{"formula": "Fr₂NbF₆", "sg": "C2/m, No. 12", "xc": "hybrid DFT (HSE06)", "sizes of the largest moments within atomic spheres (Nb) [μB]": 0.48}
{"formula": "K₃NaFeCl₆", "sg": "C2/m, No. 12", "xc": "hybrid DFT (HSE06)", "sizes of the largest moments within atomic spheres (Fe) [μB]": 3.63}
{"formula": "CsCoVF₆", "sg": "P1̄, No. 2", "xc": "hybrid DFT (HSE06)", "sizes of the largest moments within atomic spheres (Co) [μB]": 2.64, "sizes of the largest moments within atomic spheres (V) [μB]": 1.53}
{"formula": "TlPd(SO4)2", "sg": "P-1", "xc": "hybrid DFT (HSE06)", "sizes of the largest moments within atomic spheres (Pd) [μB]": 0.64}